| formula | space group | method | enthalpy of formation [eV per atom] |
|---|---|---|---|
| Cr6GaAs | R-3 | r2SCAN meta-GGA | 0.0 |